DFT results

r²SCAN+rVV10 with HSE06 band edges run on potassium sodium gallium antimonide K₆Na₃GaSb₄ [P6₃/mmc], Na vacancy (remark: further charges may be stable) finished: zero phonon line (electron capture at charge 0) = 0.91 eV, relaxation energy (electron capture at charge 0) = 0.45 eV, mean phonon energy (electron capture at charge 0) = 15 meV, lower bound on the Huang Rhys factor (electron capture at charge 0) = 30.3, classical barrier to nonradiative capture (electron capture at charge 0) = 0.12 eV, emission peak if radiative (electron capture at charge 0) = 0.46 eV
r²SCAN with HSE06 band edges run on SrHg₂O₂Cl₂ [P2₁/c], Li replacing Hg, Wyckoff position 4e at (0.4, 0.67, 0.37) finished: zero phonon line (electron capture at charge 0) = 1.78 eV, relaxation energy (electron capture at charge 0) = 1.10 eV, mean phonon energy (electron capture at charge 0) = 27 meV, lower bound on the Huang Rhys factor (electron capture at charge 0) = 40.0, classical barrier to nonradiative capture (electron capture at charge 0) = 0.11 eV, emission peak if radiative (electron capture at charge 0) = 0.68 eV
r²SCAN+rVV10 with HSE06 band edges run on ordered W₀.₂₅Mo₀.₇₅Se₂ [P-6m2], Se vacancy, 2h (1/3, 2/3, z) site with z = 0.44 finished: zero phonon line (hole capture at charge -1) = 0.91 eV, relaxation energy (hole capture at charge -1) = 0.07 eV, emission peak if radiative (hole capture at charge -1) = 0.85 eV, emission width at 300 K (hole capture at charge -1) = 0.14 eV
r²SCAN with HSE06 band edges run on MgS [F-43m], P on S's site finished: zero phonon line (electron capture at charge 0) = 2.37 eV, relaxation energy (electron capture at charge 0) = 0.66 eV, mean phonon energy (electron capture at charge 0) = 39 meV, lower bound on the Huang Rhys factor (electron capture at charge 0) = 16.7, emission peak if radiative (electron capture at charge 0) = 1.72 eV
r²SCAN+rVV10 with HSE06 band edges run on Al2Se3 [Cc], N on Se's site, site 4a at 0.16 0.08 0.38 (remark: further charges may be stable) finished: zero phonon line (electron capture at charge 0) = 2.34 eV, relaxation energy (electron capture at charge 0) = 0.33 eV, mean phonon energy (electron capture at charge 0) = 39 meV, lower bound on the Huang Rhys factor (electron capture at charge 0) = 8.5, classical barrier to nonradiative capture (electron capture at charge 0) = 3.09 eV, emission peak if radiative (electron capture at charge 0) = 2.01 eV
r²SCAN with HSE06 band edges run on La6WO12 [R-3], Gd on La's site (remark: further charges may be stable) finished: zero phonon line (electron capture at charge +1) = 3.67 eV, relaxation energy (electron capture at charge +1) = 1.30 eV, mean phonon energy (electron capture at charge +1) = 47 meV, lower bound on the Huang Rhys factor (electron capture at charge +1) = 27.5, classical barrier to nonradiative capture (electron capture at charge +1) = 1.07 eV, emission peak if radiative (electron capture at charge +1) = 2.36 eV
r²SCAN with HSE06 band edges run on orthorhombic Ag₈GeS₆, antisite S on the Ge sublattice (remark: further charges may be stable) finished: zero phonon line (electron capture at charge +1) = 0.93 eV, relaxation energy (electron capture at charge +1) = 0.39 eV, mean phonon energy (electron capture at charge +1) = 22 meV, classical barrier to nonradiative capture (electron capture at charge +1) = 0.19 eV, emission peak if radiative (electron capture at charge +1) = 0.54 eV, emission width at 300 K (electron capture at charge +1) = 0.34 eV
r²SCAN with HSE06 band edges run on Rb2WO4 [C2/m], Nb on W's site (remark: further charges may be stable) finished: zero phonon line (electron capture at charge 0) = 3.61 eV, relaxation energy (electron capture at charge 0) = 0.84 eV, mean phonon energy (electron capture at charge 0) = 54 meV, lower bound on the Huang Rhys factor (electron capture at charge 0) = 15.7, classical barrier to nonradiative capture (electron capture at charge 0) = 2.28 eV, emission peak if radiative (electron capture at charge 0) = 2.77 eV
r²SCAN+rVV10 with HSE06 band edges run on actinium chloride AcCl₃ [P6₃/m], Cu in an interstitial position (remark: further charges may be stable) finished: zero phonon line (electron capture at charge +2) = 5.15 eV
r²SCAN with HSE06 band edges run on sodalite-type Mg₄P₆N₁₂S, S vacancy (remark: further charges may be stable) finished: zero phonon line (electron capture at charge +1) = 3.67 eV, relaxation energy (electron capture at charge +1) = 0.98 eV, mean phonon energy (electron capture at charge +1) = 44 meV, lower bound on the Huang Rhys factor (electron capture at charge +1) = 22.1, classical barrier to nonradiative capture (electron capture at charge +1) = 1.84 eV, emission peak if radiative (electron capture at charge +1) = 2.69 eV
r²SCAN+rVV10 with HSE06 band edges run on cesium erbium zinc selenide CsErZnSe₃ [Cmcm], H in an interstitial position finished: zero phonon line (electron capture at charge 0) = 1.80 eV, relaxation energy (electron capture at charge 0) = 1.41 eV
r²SCAN with HSE06 band edges run on high-temperature clinoenstatite (MgSiO₃) [C2/c], Al replacing Si finished: zero phonon line (electron capture at charge 0) = 4.95 eV
r²SCAN with HSE06 band edges run on magnesium zinc phosphide Mg₂ZnP₂ [P3m1], Co replacing Mg, position 1a, x/a = 0, y/b = 0, z/c = 0 (remark: further charges may be stable) finished: zero phonon line (hole capture at charge -1) = 1.12 eV, relaxation energy (hole capture at charge -1) = 0.41 eV, mean phonon energy (hole capture at charge -1) = 27 meV, lower bound on the Huang Rhys factor (hole capture at charge -1) = 15.2, classical barrier to nonradiative capture (hole capture at charge -1) = 0.31 eV, emission peak if radiative (hole capture at charge -1) = 0.71 eV
r²SCAN with HSE06 band edges run on orthorhombic Y₂TiO₅ [Pnma], Al replacing Ti finished: zero phonon line (electron capture at charge 0) = 3.92 eV, relaxation energy (electron capture at charge 0) = 1.28 eV, mean phonon energy (electron capture at charge 0) = 59 meV, lower bound on the Huang Rhys factor (electron capture at charge 0) = 21.8, classical barrier to nonradiative capture (electron capture at charge 0) = 1.36 eV, emission peak if radiative (electron capture at charge 0) = 2.64 eV
r²SCAN with HSE06 band edges run on inverse spinel Zn₂SnO₄ [Imma], Sn vacancy (remark: further charges may be stable) finished: zero phonon line (electron capture at charge -1) = 1.54 eV, relaxation energy (electron capture at charge -1) = 0.34 eV, emission peak if radiative (electron capture at charge -1) = 1.20 eV, emission width at 300 K (electron capture at charge -1) = 0.31 eV
DD-RSH-CAM run on cubic Dy₂O₃, C replacing Dy, Wyckoff position 24d at (0.28, 0, 0.25) finished: zero phonon line (hole capture at charge -2) = 6.31 eV, relaxation energy (hole capture at charge -2) = 1.68 eV, mean phonon energy (hole capture at charge -2) = 102 meV, classical barrier to nonradiative capture (hole capture at charge -2) = 3.19 eV, emission peak if radiative (hole capture at charge -2) = 4.63 eV, emission width at 300 K (hole capture at charge -2) = 0.99 eV
r²SCAN with HSE06 band edges run on Ca₄Al₂Si₂O₁₁ [C2], Mg replacing Al (remark: further charges may be stable) finished: zero phonon line (electron capture at charge 0) = 5.11 eV, relaxation energy (electron capture at charge 0) = 1.37 eV, mean phonon energy (electron capture at charge 0) = 66 meV, lower bound on the Huang Rhys factor (electron capture at charge 0) = 20.6, classical barrier to nonradiative capture (electron capture at charge 0) = 2.54 eV, emission peak if radiative (electron capture at charge 0) = 3.74 eV
r²SCAN with HSE06 band edges run on orthorhombic LaScO3 [Pnma], Zr on La's site finished: zero phonon line (hole capture at charge 0) = 5.00 eV, relaxation energy (hole capture at charge 0) = 1.25 eV, mean phonon energy (hole capture at charge 0) = 54 meV, classical barrier to nonradiative capture (hole capture at charge 0) = 2.82 eV, emission peak if radiative (hole capture at charge 0) = 3.75 eV, emission width at 300 K (hole capture at charge 0) = 0.69 eV
r²SCAN with HSE06 band edges run on ordered CuGa₀.₅Al₀.₅Se₂ [I-42m], N replacing Se (remark: further charges may be stable) finished: zero phonon line (electron capture at charge 0) = 0.98 eV, relaxation energy (electron capture at charge 0) = 0.12 eV, emission peak if radiative (electron capture at charge 0) = 0.86 eV, emission width at 300 K (electron capture at charge 0) = 0.19 eV
r²SCAN with HSE06 band edges run on GeNb₂O₆ [Cc], As replacing Ge (remark: further charges may be stable) finished: zero phonon line (hole capture at charge 0) = 2.34 eV, relaxation energy (hole capture at charge 0) = 0.50 eV, mean phonon energy (hole capture at charge 0) = 80 meV, lower bound on the Huang Rhys factor (hole capture at charge 0) = 6.2, classical barrier to nonradiative capture (hole capture at charge 0) = 1.70 eV, emission peak if radiative (hole capture at charge 0) = 1.84 eV
r²SCAN with HSE06 band edges run on RuPS [P2₁/c], F replacing S finished: zero phonon line (electron capture at charge +1) = 0.62 eV, relaxation energy (electron capture at charge +1) = 0.22 eV, mean phonon energy (electron capture at charge +1) = 36 meV, lower bound on the Huang Rhys factor (electron capture at charge +1) = 6.2, classical barrier to nonradiative capture (electron capture at charge +1) = 0.18 eV, emission peak if radiative (electron capture at charge +1) = 0.40 eV
r²SCAN+rVV10 with HSE06 band edges run on Zn2SnSe4 [I-4], Al on Sn's site (remark: further charges may be stable) finished: zero phonon line (electron capture at charge 0) = 1.45 eV
r²SCAN with HSE06 band edges run on Cu₂CdSiS₄ [Pmn2₁], N replacing S, position 2a, x/a = 0, y/b = 0.71, z/c = 0.34 (remark: further charges may be stable) finished: zero phonon line (electron capture at charge 0) = 1.68 eV, relaxation energy (electron capture at charge 0) = 0.18 eV, mean phonon energy (electron capture at charge 0) = 49 meV, classical barrier to nonradiative capture (electron capture at charge 0) = 3.06 eV, emission peak if radiative (electron capture at charge 0) = 1.50 eV, emission width at 300 K (electron capture at charge 0) = 0.26 eV
r²SCAN with HSE06 band edges run on alpha-Zn₂V₂O₇, interstitial Zn (remark: further charges may be stable) finished: zero phonon line (hole capture at charge +1) = 2.76 eV, relaxation energy (hole capture at charge +1) = 0.67 eV, mean phonon energy (hole capture at charge +1) = 91 meV, lower bound on the Huang Rhys factor (hole capture at charge +1) = 7.3, classical barrier to nonradiative capture (hole capture at charge +1) = 1.64 eV, emission peak if radiative (hole capture at charge +1) = 2.09 eV
r²SCAN with HSE06 band edges run on monoclinic LaTaO4 [P21/c], La on Ta's site (remark: further charges may be stable) finished: zero phonon line (electron capture at charge -1) = 3.64 eV, relaxation energy (electron capture at charge -1) = 1.57 eV, mean phonon energy (electron capture at charge -1) = 65 meV, lower bound on the Huang Rhys factor (electron capture at charge -1) = 24.2, classical barrier to nonradiative capture (electron capture at charge -1) = 0.68 eV, emission peak if radiative (electron capture at charge -1) = 2.07 eV
r²SCAN with HSE06 band edges run on CsK₂Ho(PO₄)₂ [P-3m1], N replacing O, on the 6i (0.18, 0.82, 0.66) site finished: zero phonon line (electron capture at charge 0) = 4.08 eV, relaxation energy (electron capture at charge 0) = 1.32 eV, mean phonon energy (electron capture at charge 0) = 74 meV, lower bound on the Huang Rhys factor (electron capture at charge 0) = 17.8, classical barrier to nonradiative capture (electron capture at charge 0) = 1.45 eV, emission peak if radiative (electron capture at charge 0) = 2.76 eV
r²SCAN+rVV10 with HSE06 band edges run on ordered Mg₀.₂₅Cd₀.₇₅S [P-43m], vanadium replacing Mg finished: zero phonon line (hole capture at charge 0) = 2.14 eV, relaxation energy (hole capture at charge 0) = 0.45 eV, mean phonon energy (hole capture at charge 0) = 33 meV, lower bound on the Huang Rhys factor (hole capture at charge 0) = 13.8, classical barrier to nonradiative capture (hole capture at charge 0) = 1.57 eV, emission peak if radiative (hole capture at charge 0) = 1.69 eV
r²SCAN+rVV10 with HSE06 band edges run on galena (PbS) [Fm-3m], Fe replacing Pb finished: zero phonon line (hole capture at charge 0) = 0.41 eV, relaxation energy (hole capture at charge 0) = 0.30 eV, mean phonon energy (hole capture at charge 0) = 25 meV, lower bound on the Huang Rhys factor (hole capture at charge 0) = 12.0, classical barrier to nonradiative capture (hole capture at charge 0) = 0.01 eV
r²SCAN with HSE06 band edges run on ScAlTeO₆ [P-31c], Mg replacing Al (remark: further charges may be stable) finished: zero phonon line (electron capture at charge 0) = 4.09 eV, relaxation energy (electron capture at charge 0) = 1.23 eV, mean phonon energy (electron capture at charge 0) = 58 meV, lower bound on the Huang Rhys factor (electron capture at charge 0) = 21.3, classical barrier to nonradiative capture (electron capture at charge 0) = 1.66 eV, emission peak if radiative (electron capture at charge 0) = 2.86 eV
r²SCAN with HSE06 band edges run on Be2Ge2As3P [C2], As vacancy, site 2a at 0 0.77 0 finished: zero phonon line (hole capture at charge -1) = 0.81 eV, relaxation energy (hole capture at charge -1) = 0.13 eV, mean phonon energy (hole capture at charge -1) = 32 meV, lower bound on the Huang Rhys factor (hole capture at charge -1) = 4.2, classical barrier to nonradiative capture (hole capture at charge -1) = 0.86 eV, emission peak if radiative (hole capture at charge -1) = 0.68 eV
r²SCAN with HSE06 band edges run on Na₂Ga₂GeO₆ [C2/m], Al replacing Ge (remark: further charges may be stable) finished: zero phonon line (electron capture at charge 0) = 3.50 eV, relaxation energy (electron capture at charge 0) = 1.36 eV, mean phonon energy (electron capture at charge 0) = 63 meV, lower bound on the Huang Rhys factor (electron capture at charge 0) = 21.6, classical barrier to nonradiative capture (electron capture at charge 0) = 0.83 eV, emission peak if radiative (electron capture at charge 0) = 2.13 eV
r²SCAN with HSE06 band edges run on ordered Ba₀.₅Ca₀.₅Ga₂O₄ [Imm2], K replacing Ba (remark: further charges may be stable) finished: zero phonon line (electron capture at charge 0) = 3.57 eV, relaxation energy (electron capture at charge 0) = 1.58 eV, mean phonon energy (electron capture at charge 0) = 49 meV, lower bound on the Huang Rhys factor (electron capture at charge 0) = 32.5, classical barrier to nonradiative capture (electron capture at charge 0) = 0.63 eV, emission peak if radiative (electron capture at charge 0) = 1.99 eV